Q: What does r2SCAN+rVV10 with HSE06 band edges give for a lithium atom occupying a magnesium lattice site in ordered Mg$_{0.5}$Cd$_{0.5}$Te (P-4m2, no. 115) (remark: further charges may be stable)?
A: The unpaired electrons (charge 0) is 1 and the unpaired electrons (charge -1) is 0.00.

Q: What does r2SCAN give for Ti2Zn3Ga3 (Pmmm)?
A: The resistivity times mean free path along worst axis is 16.9 ×10⁻¹⁶ Ω m².

Task: estimate the r2SCAN+rVV10 result for C$_{11}$H$_{10}$Br$_{2}$O$_{2}$ (P-1, no. 2).
Answer: energy above hull 194 meV/atom, cohesive energy 4.86 eV/atom and density 2.09 g/cm³

Task: estimate the r2SCAN with HSE06 band edges result for F on S's site in NdEr3S6 (P21/m) (site 2e at 0.48 0.25 0.11) (remark: further charges may be stable; 4f levels left out).
Answer: transition level above valence band (+1/0) 1.76 eV and transition level below conduction band (+1/0) 0.04 eV